Compound & Space group & Method & Result & experimental value \\
\hline
tetragonal Ag$_4$F$_5$Na & I4/m, #87 & r2SCAN shifted to the HSE06 gap & refractive index at long wavelengths 1.94; electronic permittivity 3.76; refractive index at 589 nm 2.11; birefringence at long wavelengths 0.031; birefringence at 589 nm 0.041; onset of direct absorption at 1 per μm 1.96 eV & - \\
monoclinic GeS$_2$Sr & C2/m, #12 & r2SCAN+rVV10 shifted to the HSE06 gap & refractive index at long wavelengths 2.62; electronic permittivity 6.86; birefringence at long wavelengths 0.951; birefringence at 589 nm 1.704; onset of direct absorption at 1 per μm 0.93 eV; computed onset above band gap 0.05 eV & - \\
monoclinic Cu$_2$Se$_4$Tl$_2$U & C2/m, #12 & r2SCAN+rVV10 shifted to the HSE06 gap & refractive index at long wavelengths 2.88; electronic permittivity 8.29; refractive index at 589 nm 3.31; birefringence at long wavelengths 0.156; birefringence at 589 nm 0.308; onset of direct absorption at 1 per μm 2.19 eV & - \\
CaSnSiO5 & C2/c & r2SCAN shifted to the HSE06 gap & refractive index at long wavelengths 1.74; electronic permittivity 3.04; refractive index at 589 nm 1.76; birefringence at long wavelengths 0.040; birefringence at 589 nm 0.040; Abbe number 58 & refractive index = 1.784 (malayaite, at 589 nm, single value given for biaxial mineral) \\
CsSr2AtO6 & R3 & r2SCAN shifted to the HSE06 gap & refractive index at long wavelengths 1.84; electronic permittivity 3.39; refractive index at 589 nm 1.90; birefringence at long wavelengths 0.012; birefringence at 589 nm 0.012; Abbe number 16 & - \\
rhombohedral Li$_2$NpO$_6$Sc & R3, #146 & r2SCAN shifted to the HSE06 gap & refractive index at long wavelengths 2.18; electronic permittivity 4.75; refractive index at 589 nm 2.28; birefringence at long wavelengths 0.008; birefringence at 589 nm 0.004; Abbe number 15 & - \\
Cs2MnF6 & Fm-3m & r2SCAN+U shifted to the HSE06 gap & refractive index at long wavelengths 1.53; electronic permittivity 2.34; refractive index at 589 nm 1.54; Abbe number 49; onset of direct absorption at 1 per μm 6.29 eV; computed onset above band gap 0.72 eV & - \\
orthorhombic CeCsCuS$_3$ & Cmcm, #63 & r2SCAN+rVV10 shifted to the HSE06 gap & refractive index at long wavelengths 2.46; electronic permittivity 6.06; refractive index at 589 nm 3.08; birefringence at long wavelengths 0.420; birefringence at 589 nm 1.084; onset of direct absorption at 1 per μm 1.99 eV & - \\
triclinic B$_4$O$_7$Tl$_2$ & P$\bar{1}$, #2 & r2SCAN shifted to the HSE06 gap & refractive index at long wavelengths 1.84; electronic permittivity 3.37; refractive index at 589 nm 1.88; birefringence at long wavelengths 0.070; birefringence at 589 nm 0.075; Abbe number 27 & - \\
monoclinic Cl$_4$INaU & C2/m, #12 & r2SCAN+U shifted to the HSE06 gap & refractive index at long wavelengths 1.69; electronic permittivity 2.86; refractive index at 589 nm 1.73; birefringence at long wavelengths 0.059; birefringence at 589 nm 0.074; Abbe number 22 & - \\
LiUI6 & P-31m & r2SCAN+rVV10 shifted to the HSE06 gap & refractive index at long wavelengths 2.29; electronic permittivity 5.23; refractive index at 589 nm 2.74; birefringence at long wavelengths 0.044; birefringence at 589 nm 0.412; onset of direct absorption at 1 per μm 1.82 eV & - \\
rhombohedral Hf$_2$Ru$_3$Sb$_2$ & R3m, #160 & r2SCAN shifted to the HSE06 gap & refractive index at long wavelengths 4.60; electronic permittivity 21.1; refractive index at 589 nm 5.12; birefringence at long wavelengths 0.058; birefringence at 589 nm 0.230; onset of direct absorption at 1 per μm 1.21 eV & - \\